| Crystal | Method | Remark | Result |
|---|---|---|---|
| hexagonal MoTe2(0001) covered by Pr2O2S(0001) | r2SCAN+rVV10 | - | work of separation 0.38 J/m²; shortest distance across 3.16 Å; interface dipole -0.09 eV |
| Ta2O5(100) covered by LaInO3(110) | r2SCAN+rVV10 | - | work of separation 1.74 J/m²; shortest distance across 2.10 Å; interface dipole -1.93 eV |
| trigonal La2O3(0001) covered by Au(111) | r2SCAN+rVV10 | this method failed a lab check: work of separation | work of separation 0.803 J/m² |
| Te2O5(10-1) covered by SmRh(111), coincidence cell 2 | r2SCAN+rVV10 | this method failed a lab check: work of separation | work of separation 4.92 J/m² |
| MgSiAs2(001) covered by BaO2(001) | r2SCAN+rVV10 | - | work of separation 0.24 J/m²; shortest distance across 2.89 Å; interface dipole -0.31 eV |
| Y2SiO5(001) with a Pt(111) overlayer | r2SCAN+rVV10 | this method failed a lab check: a work of adhesion's change between two substrates | work of separation 1.13 J/m²; work of adhesion (at most twice the metal's surface energy) 1.13 J/m²; contact angle 118 degrees |
| Ba2ZrS4(001) covered by HgCdTe2(100) [zincblende (110)] | r2SCAN+rVV10 | - | work of separation 0.32 J/m²; shortest distance across 2.59 Å; interface dipole 1.15 eV |
| Pnma NiGe(001) on Pbcn Rh2O3(100) | r2SCAN+rVV10 | this method failed a lab check: work of separation | work of separation 2.35 J/m² |
| Im-3m Ta(100) on I41/amd BaCu2O2(112) | r2SCAN+rVV10 | this method failed a lab check: work of separation | work of separation 2.85 J/m² |
| SrAgP(10-10) covered by RuAl(110) | r2SCAN+rVV10 | this method failed a lab check: work of separation | work of separation 2.01 J/m² |
| Fe(110) on Nb2O5(110) (B-type pentoxide structure) | r2SCAN+rVV10 | this method failed a lab check: a work of adhesion's change between two substrates | work of separation 1.62 J/m²; work of adhesion (at most twice the metal's surface energy) 1.62 J/m²; contact angle 115 degrees |
| Zn2SnO4(001) [spinel (100)] covered by Pd(100) | r2SCAN+rVV10 | this method failed a lab check: work of separation | work of separation 1.78 J/m² |
| Fd-3m LaPt2(111) on P63/mmc GaSe(0001) | r2SCAN+rVV10 | this method failed a lab check: work of separation | work of separation 1.13 J/m² |
| tetragonal zirconia-type HfO2(101) with a Ca(111) overlayer | r2SCAN+rVV10 | this method failed its lab check | work of separation 1.07 J/m²; work of adhesion (at most twice the metal's surface energy) 1.07 J/m²; contact angle 25 degrees |
| BaTi2O5(10-1) covered by BaSnO3(110) | r2SCAN+rVV10 | - | work of separation 2.11 J/m²; shortest distance across 1.87 Å; interface dipole 0.168 eV |
| LaCuOSe(102) covered by BaZrN2(001) | r2SCAN+rVV10 | - | work of separation 1.06 J/m²; shortest distance across 1.90 Å; interface dipole -2.03 eV |
| InPS4(100) covered by NaBr(100) | r2SCAN+rVV10 | - | work of separation 0.129 J/m²; shortest distance across 3.11 Å; interface dipole 0.0242 eV |
| AlP(110) covered by cubic GeTe(100) | r2SCAN+rVV10 | - | work of separation 0.71 J/m²; shortest distance across 2.43 Å; interface dipole -0.41 eV |
| TiC(100) covered by WSi2(001) | r2SCAN+rVV10 | - | work of separation 2.51 J/m²; shortest distance across 1.89 Å; contact potential 0.0488 eV |
| cubic CdS(110) covered by Cd(10-11) | r2SCAN+rVV10 | this method failed a lab check: work of separation | work of separation 0.675 J/m² |
| Ba3P2O8(0001) covered by SiO2(101) (P41212) | r2SCAN+rVV10 | - | work of separation 0.380 J/m²; shortest distance across 2.60 Å; interface dipole 2.61 eV |
| Ti2N(111) with a Mg(0001) overlayer | r2SCAN+rVV10 | - | work of separation 1.85 J/m²; work of adhesion (at most twice the metal's surface energy) 1.33 J/m²; contact angle 0 degrees; spacing 2.29 Å |
| BaS(100) covered by cubic CdS(110) | r2SCAN+rVV10 | - | work of separation 0.485 J/m²; shortest distance across 2.61 Å; interface dipole 2.02 eV |
| BaSnF6(11-20) covered by RuB2(001) | r2SCAN+rVV10 | this method failed a lab check: work of separation | work of separation 0.55 J/m² |
| P63/mmc Mg(10-10) on Pmc21 InGaN2(100) [wurtzite (11-20)] | r2SCAN+rVV10 | this method failed a lab check: work of separation | work of separation 2.10 J/m² |
| BAs(110) covered by HfRu(110) | r2SCAN+rVV10 | this method failed a lab check: work of separation | work of separation 3.33 J/m² |
| GaGeTe(0001) covered by Te(10-10) | r2SCAN+rVV10 | - | work of separation 0.25 J/m²; shortest distance across 3.66 Å; interface dipole 0.07 eV |
| Sr-terminated SrZrO3(101) with a CuZn(110) overlayer | r2SCAN+rVV10 | this method failed a lab check: a work of adhesion's change between two substrates | work of separation 1.17 J/m²; work of adhesion (at most twice the metal's surface energy) 1.17 J/m²; contact angle 106 degrees |
| P42/mnm RuO2(110) on P63/mmc Ti3Al(10-10) | r2SCAN+rVV10 | - | work of separation 6.58 J/m²; shortest distance across 1.78 Å; contact potential 1.95 eV |
| hexagonal C(0001) covered by Na(100) | r2SCAN+rVV10 | - | work of separation 0.384 J/m²; shortest distance across 2.74 Å; contact potential -1.62 eV |
| Zn2SiO4(21-31) covered by PbSe(111) | r2SCAN+rVV10 | - | work of separation 0.91 J/m²; shortest distance across 2.28 Å; interface dipole -0.90 eV |
| Si(110) covered by Cu3TaS4(110), coincidence cell 2 | r2SCAN+rVV10 | - | work of separation 1.16 J/m²; shortest distance across 2.23 Å; interface dipole -0.688 eV |